Calculated properties

r2SCAN+rVV10 run on Tl2TeSe4 (space group C2/m) finished: nearest neighbours (Se–Se) = 2.38 Å, nearest neighbours (Te–Se) = 2.82 Å, nearest neighbours (Tl–Se) = 3.32 Å
r2SCAN+rVV10 run on MgNaSbSe3 (space group P21/m, monoclinic) finished: nearest neighbours (Mg–Se) = 2.70 Å, nearest neighbours (Sb–Se) = 2.79 Å, nearest neighbours (Na–Se) = 2.88 Å
r²SCAN run on KS2Sc (space group P63/mmc, hexagonal) finished: nearest neighbours (Sc–S) = 2.61 Å, nearest neighbours (K–S) = 3.14 Å
r²SCAN run on BaPd4Si4 (space group I4/m, tetragonal) finished: nearest neighbours (Pd–Si) = 2.42 Å, nearest neighbours (Ba–Pd) = 3.26 Å
r²SCAN run on Cl2F4OsTl2 (space group C2/m, monoclinic) finished: nearest neighbours (Os–F) = 1.91 Å, nearest neighbours (Os–Cl) = 2.35 Å, nearest neighbours (Tl–F) = 2.75 Å
r²SCAN run on Mg2Na14S9 (space group P-3, trigonal) finished: nearest neighbours (Mg–S) = 2.48 Å, nearest neighbours (Na–S) = 2.76 Å
r²SCAN run on GaGeHf2 (space group P21/m, monoclinic) finished: nearest neighbours (Ga–Ge) = 2.56 Å, nearest neighbours (Hf–Ga) = 2.71 Å, nearest neighbours (Hf–Ge) = 2.73 Å
r²SCAN run on Sc5Zn4Zr (space group P4/mmm, tetragonal) finished: nearest neighbours (Sc–Zn) = 2.87 Å, nearest neighbours (Sc–Zr) = 3.22 Å
r²SCAN run on AsO12Pu3Rb2 (space group P1, triclinic) finished: nearest neighbours (As–O) = 1.80 Å, nearest neighbours (Pu–O) = 1.88 Å, nearest neighbours (Rb–O) = 3.03 Å
r²SCAN run on Co8YZr3 (space group R3m, rhombohedral) finished: nearest neighbours (Co–Co) = 2.45 Å, nearest neighbours (Zr–Co) = 2.85 Å, nearest neighbours (Y–Co) = 2.90 Å
r²SCAN run on Sc4MgC2S (space group P-6m2) finished: nearest neighbours (Sc–C) = 2.28 Å, nearest neighbours (Sc–S) = 2.63 Å, nearest neighbours (Mg–Mg) = 3.39 Å
r2SCAN+rVV10 run on Rb2RuCl5F (space group I4mm) finished: nearest neighbours (Ru–F) = 1.90 Å, nearest neighbours (Ru–Cl) = 2.28 Å, nearest neighbours (Rb–Cl) = 3.40 Å
r²SCAN run on CTeZr2 (space group P63/mmc, hexagonal) finished: nearest neighbours (Zr–C) = 2.37 Å, nearest neighbours (Zr–Te) = 2.97 Å
r²SCAN run on YAs3O9 (space group Cc) finished: nearest neighbours (As–O) = 1.63 Å, nearest neighbours (Y–O) = 2.24 Å
r²SCAN run on NbPd6W (space group Pmm2, orthorhombic) finished: nearest neighbours (Pd–Pd) = 2.69 Å, nearest neighbours (Nb–Pd) = 2.72 Å, nearest neighbours (W–Pd) = 2.72 Å
r2SCAN+U run on Cs3O6PuSr2 (space group C2/m, monoclinic) finished: nearest neighbours (Pu–O) = 2.18 Å, nearest neighbours (Sr–O) = 2.56 Å, nearest neighbours (Cs–O) = 3.00 Å
r2SCAN+rVV10 run on rock-salt SbSn finished: nearest neighbours (Sn–Sb) = 3.05 Å
r²SCAN run on Ca2MgSe3 (space group Immm, orthorhombic) finished: nearest neighbours (Mg–Se) = 2.79 Å, nearest neighbours (Ca–Se) = 2.89 Å
r2SCAN+rVV10 run on Ce2Cs3Te6Tl (space group C2/m, monoclinic) finished: nearest neighbours (Ce–Te) = 3.10 Å, nearest neighbours (Tl–Te) = 3.36 Å, nearest neighbours (Cs–Te) = 3.68 Å
r2SCAN+rVV10 run on C19H16N2 (space group P-1) finished: nearest neighbours (H–N) = 1.03 Å, nearest neighbours (C–H) = 1.08 Å, nearest neighbours (C–N) = 1.33 Å, nearest neighbours (C–C) = 1.39 Å
r²SCAN run on Ga2Mg3Pt3 (space group P63/mcm, hexagonal) finished: nearest neighbours (Ga–Ga) = 2.61 Å, nearest neighbours (Mg–Pt) = 2.68 Å, nearest neighbours (Pt–Ga) = 2.68 Å
r2SCAN+U run on Li5O4V (space group P-1, triclinic) finished: nearest neighbours (Li–O) = 1.84 Å, nearest neighbours (V–O) = 2.01 Å
r²SCAN run on HfIr2Sb2Zr (space group Pm, monoclinic) finished: nearest neighbours (Hf–Ir) = 2.72 Å, nearest neighbours (Ir–Sb) = 2.72 Å, nearest neighbours (Zr–Ir) = 2.74 Å
r2SCAN+U run on AcLiNpO5 (space group C2/c, monoclinic) finished: nearest neighbours (Li–O) = 1.97 Å, nearest neighbours (Np–O) = 2.00 Å, nearest neighbours (Ac–O) = 2.46 Å